DFT results

CaRh2O4 (Fd-3m) / r2SCAN meta-GGA / band-gap shift per unit pressure 8.7 meV/GPa / calculated band gap volume deformation potential -1.53 eV / calculated rate of change of the minimum vertical gap with the natural logarithm of volume -1.85 eV / bulk modulus 175 GPa
IrP2O7 (P-1) / r2SCAN meta-GGA / band-gap shift per unit pressure -27.4 meV/GPa / calculated band gap volume deformation potential 1.57 eV / calculated rate of change of the minimum vertical gap with the natural logarithm of volume 1.31 eV / volume dependence of the magnetic moment, ∂ln m/∂ln V -0.29 / bulk modulus 57.5 GPa
CdZnSeS (P3m1) / r2SCAN meta-GGA / band-gap shift per unit pressure 50.9 meV/GPa / calculated band gap volume deformation potential -3.15 eV / calculated rate of change of the minimum vertical gap with the natural logarithm of volume -3.15 eV / bulk modulus 61.9 GPa
Mn(OH)Cl (Pnma) / r2SCAN+U+rVV10 / band-gap shift per unit pressure 48.8 meV/GPa / calculated band gap volume deformation potential -1.86 eV / calculated rate of change of the minimum vertical gap with the natural logarithm of volume -2.04 eV / volume dependence of the magnetic moment, ∂ln m/∂ln V 0.04 / bulk modulus 38.0 GPa
C26H16N4O4 (P-1) / r2SCAN+rVV10 / band-gap shift per unit pressure -79.4 meV/GPa / calculated band gap volume deformation potential 1.22 eV / calculated rate of change of the minimum vertical gap with the natural logarithm of volume 1.04 eV / bulk modulus 15.3 GPa
Mn5OF11 (P1) / r2SCAN+U / band-gap shift per unit pressure 68.6 meV/GPa / calculated band gap volume deformation potential -1.95 eV / calculated rate of change of the minimum vertical gap with the natural logarithm of volume -1.55 eV / volume dependence of the magnetic moment, ∂ln m/∂ln V 0.03 / bulk modulus 28.5 GPa
magnesium tellurite (Pnma) / r2SCAN meta-GGA / band-gap shift per unit pressure -38.6 meV/GPa / calculated band gap volume deformation potential 2.08 eV / calculated rate of change of the minimum vertical gap with the natural logarithm of volume 1.87 eV / bulk modulus 53.8 GPa
CsCuO (Cmcm) / r2SCAN+rVV10 / band-gap shift per unit pressure -65.0 meV/GPa / calculated band gap volume deformation potential 1.42 eV / calculated rate of change of the minimum vertical gap with the natural logarithm of volume 1.45 eV / bulk modulus 21.8 GPa
Ca2GeP2 (Cmc21) / r2SCAN meta-GGA / band-gap shift per unit pressure -5.8 meV/GPa / calculated band gap volume deformation potential 0.32 eV / calculated rate of change of the minimum vertical gap with the natural logarithm of volume 0.73 eV / bulk modulus 54.9 GPa
Fe3(HPO4)4·4H2O (P21/c) / r2SCAN+U / band-gap shift per unit pressure -15.2 meV/GPa / calculated band gap volume deformation potential 0.83 eV / calculated rate of change of the minimum vertical gap with the natural logarithm of volume 0.83 eV / volume dependence of the magnetic moment, ∂ln m/∂ln V 0.00 / bulk modulus 54.3 GPa
K3RhCl6 (P21/c) / r2SCAN+rVV10 / band-gap shift per unit pressure 11.2 meV/GPa / calculated band gap volume deformation potential -0.27 eV / calculated rate of change of the minimum vertical gap with the natural logarithm of volume -0.23 eV / bulk modulus 24.2 GPa
Sr2ZnP2 (Ibam) / r2SCAN+rVV10 / band-gap shift per unit pressure -19.9 meV/GPa / calculated band gap volume deformation potential 1.11 eV / calculated rate of change of the minimum vertical gap with the natural logarithm of volume 1.17 eV / bulk modulus 56.1 GPa
Cd2SnSiAs4 (I-4) / r2SCAN+rVV10 / band-gap shift per unit pressure 90.3 meV/GPa / calculated band gap volume deformation potential -5.75 eV / calculated rate of change of the minimum vertical gap with the natural logarithm of volume -5.75 eV / bulk modulus 63.7 GPa
KLiTiO3 (Cmcm) / r2SCAN meta-GGA / band-gap shift per unit pressure 0.6 meV/GPa / calculated band gap volume deformation potential -0.05 eV / calculated rate of change of the minimum vertical gap with the natural logarithm of volume 0.07 eV / bulk modulus 73.9 GPa
Mn2ScO4 (Imma) / r2SCAN+U / band-gap shift per unit pressure -8.5 meV/GPa / calculated band gap volume deformation potential 1.25 eV / calculated rate of change of the minimum vertical gap with the natural logarithm of volume 1.29 eV / volume dependence of the magnetic moment, ∂ln m/∂ln V 0.20 / bulk modulus 147 GPa
cadmium selenate (Pmn21) / r2SCAN meta-GGA / band-gap shift per unit pressure 26.4 meV/GPa / calculated band gap volume deformation potential -1.43 eV / calculated rate of change of the minimum vertical gap with the natural logarithm of volume -2.61 eV / bulk modulus 54.4 GPa
CrWF6 (R-3) / r2SCAN+U / band-gap shift per unit pressure 12.4 meV/GPa / calculated band gap volume deformation potential -0.37 eV / calculated rate of change of the minimum vertical gap with the natural logarithm of volume -0.05 eV / volume dependence of the magnetic moment, ∂ln m/∂ln V 0.00 / bulk modulus 29.8 GPa
Ca4Sb2Te (I-42d) / r2SCAN+rVV10 / band-gap shift per unit pressure -30.7 meV/GPa / calculated band gap volume deformation potential 1.30 eV / calculated rate of change of the minimum vertical gap with the natural logarithm of volume 1.39 eV / bulk modulus 42.4 GPa
potassium tetracyanopalladate(II) (P21/c) / r2SCAN meta-GGA / band-gap shift per unit pressure -65.7 meV/GPa / calculated band gap volume deformation potential 0.81 eV / calculated rate of change of the minimum vertical gap with the natural logarithm of volume 0.81 eV / bulk modulus 12.4 GPa
Bi2SnSe4 (R-3m) / r2SCAN+rVV10 / band-gap shift per unit pressure -142 meV/GPa / calculated band gap volume deformation potential 4.94 eV / calculated rate of change of the minimum vertical gap with the natural logarithm of volume 4.94 eV / bulk modulus 34.9 GPa
CsCrP2Se7 (C2) / r2SCAN+rVV10 / band-gap shift per unit pressure -25.6 meV/GPa / calculated band gap volume deformation potential 0.43 eV / calculated rate of change of the minimum vertical gap with the natural logarithm of volume 0.43 eV / volume dependence of the magnetic moment, ∂ln m/∂ln V 0.08 / bulk modulus 17.0 GPa
Ba3As2O6 (P-1) / r2SCAN meta-GGA / band-gap shift per unit pressure -18.1 meV/GPa / calculated band gap volume deformation potential 0.94 eV / calculated rate of change of the minimum vertical gap with the natural logarithm of volume 0.83 eV / bulk modulus 51.7 GPa
MgCd2ZnO4 (Imma) / r2SCAN meta-GGA / band-gap shift per unit pressure 18.0 meV/GPa / calculated band gap volume deformation potential -2.89 eV / calculated rate of change of the minimum vertical gap with the natural logarithm of volume -2.89 eV / bulk modulus 161 GPa
Ag2F3 (C2/c) / r2SCAN meta-GGA / band-gap shift per unit pressure -47.7 meV/GPa / calculated band gap volume deformation potential 1.95 eV / calculated rate of change of the minimum vertical gap with the natural logarithm of volume 1.06 eV / volume dependence of the magnetic moment, ∂ln m/∂ln V -0.24 / bulk modulus 41.0 GPa
C10H8CoN8O2 (P-1) / r2SCAN+rVV10 / band-gap shift per unit pressure -20.3 meV/GPa / calculated band gap volume deformation potential 0.35 eV / calculated rate of change of the minimum vertical gap with the natural logarithm of volume 0.18 eV / volume dependence of the magnetic moment, ∂ln m/∂ln V -0.02 / bulk modulus 17.5 GPa
C2H4K2N8O2 (P21/c) / r2SCAN+rVV10 / band-gap shift per unit pressure -34.1 meV/GPa / calculated band gap volume deformation potential 0.91 eV / calculated rate of change of the minimum vertical gap with the natural logarithm of volume 0.08 eV / bulk modulus 26.7 GPa
C20H15AuN2Sn (C2/c) / r2SCAN+rVV10 / band-gap shift per unit pressure -148 meV/GPa / calculated band gap volume deformation potential 2.03 eV / calculated rate of change of the minimum vertical gap with the natural logarithm of volume 1.89 eV / bulk modulus 13.7 GPa
Sr4SiP4 (P-43n) / r2SCAN+rVV10 / band-gap shift per unit pressure -22.9 meV/GPa / calculated band gap volume deformation potential 1.25 eV / calculated rate of change of the minimum vertical gap with the natural logarithm of volume 1.25 eV / bulk modulus 54.5 GPa
C3H10N2TeZn (Pbcm) / r2SCAN+rVV10 / band-gap shift per unit pressure 191 meV/GPa / calculated band gap volume deformation potential -2.99 eV / calculated rate of change of the minimum vertical gap with the natural logarithm of volume -2.62 eV / bulk modulus 15.7 GPa
Mg2CdO3 (Cc) / r2SCAN meta-GGA / band-gap shift per unit pressure 21.8 meV/GPa / calculated band gap volume deformation potential -2.57 eV / calculated rate of change of the minimum vertical gap with the natural logarithm of volume -2.74 eV / bulk modulus 118 GPa
RbV5S8 (Cm) / r2SCAN meta-GGA / band-gap shift per unit pressure -1.8 meV/GPa / calculated band gap volume deformation potential 0.11 eV / calculated rate of change of the minimum vertical gap with the natural logarithm of volume 0.19 eV / volume dependence of the magnetic moment, ∂ln m/∂ln V 0.44 / bulk modulus 64.1 GPa
BiNiPtO6 (P42nm) / r2SCAN+U / band-gap shift per unit pressure -1.1 meV/GPa / calculated band gap volume deformation potential 0.20 eV / calculated rate of change of the minimum vertical gap with the natural logarithm of volume 0.19 eV / volume dependence of the magnetic moment, ∂ln m/∂ln V 0.13 / bulk modulus 179 GPa